DFT results

crystal  space group  method  remark  net moment [μB per atom]
BeMn3S4  Cm  TASK  -  0.00
Pt10NiPd  P2/m  r2SCAN meta-GGA  doubtful  0.16
Na4Y3CrS8  R-3m  r2SCAN meta-GGA  -  0.00
SrAg3F6  Cmmm  r2SCAN meta-GGA  -  0.00